DFT results

Fe2Sr2Ge2C in C2/m, #12 by r²SCAN => states at the Fermi level 0.50 per eV per atom
MnSe2 (2L) by r2SCAN+rVV10 (remark: this method failed a lab check: work of separation) => work of separation 0.304 J/m²
IrLiB(0 0 1) surface in Fddd, #70, Ir termination above 2 B by r²SCAN => work function 4.2 eV
Nb2HgZn2Al2Si2 in Cmcm by r²SCAN => formation energy -0.3 eV/atom
ScCe2Cs3Te6 in C2/m, #12 by r2SCAN+rVV10 shifted to the HSE06 gap => calculated onset above band gap 1.47 eV, onset of direct absorption at 10 per μm 3.80 eV, direct absorption at 589 nm 0.00 per μm, efficiency of an ideal solar cell 0.5 μm thick by direct absorption 3.7 %
V6O7F5 in P1, #1 by HSE06 => sizes of the largest moments within atomic spheres (V) 1.53 μB
In2Ru8Sc5Hf in P2/m, #10 by PET-OMat-S (machine-learned potential) => volume 17 Å³/atom
Sr2MgBi2 in Cmc21 by r2SCAN+rVV10 => shear modulus 18.9 GPa, Young's modulus 47.2 GPa, Poisson ratio 0.25, density 5.82 g/cm³, hydrostatic bulk modulus 28.6 GPa, universal anisotropy index 1.3
film of crystalline MoNb on amorphous HfO2, with 7 O/nm² at the interface by r2SCAN with HSE06 band edges (remark: a learned potential made the glass; doubtful) => hole barrier 3.621 eV
Al2Rh3W in P4/mmm, #123 by r²SCAN => volume 14 Å³/atom
antiperovskite AgMn3N(1 0 0) surface, MnAg termination above Mn2N by r²SCAN => work function 4.2 eV
CuRh5Ti4 in P4/mmm, #123 by r²SCAN => unscreened plasma energy of free electrons 3.83 eV, least unscreened plasma energy over polarisations 2.01 eV, lowest plasmon 11.14 eV, sunlight absorbed by an opaque piece 44 %, daylight through a 10 nm film 19 %, width of hyperbolic range 0.00 eV
Ca2B6O11 in P21/c, #14, substitutional Be impurity at the B site, crystallographic site 4e, x/a = 0.01, y/b = 0.25, z/c = 0.99 by r2SCAN with HSE06 band edges (remark: further charges may be stable) => transition level above valence band (0/-1) 2.20 eV, transition level below conduction band (0/-1) 5.32 eV
C10H16BrN2S4Sb in P-1, #2 by r2SCAN+rVV10 => mean electron effective mass 2.50 m_e
Sn3Rh4YSr2 in P-4m2, #115 by r²SCAN => nearest neighbours (Rh–Sn) 2.63 Å, nearest neighbours (Y–Rh) 2.77 Å, nearest neighbours (Sr–Sn) 3.42 Å
InCaF5 in C2/c, #15 by r²SCAN => volume 16 Å³/atom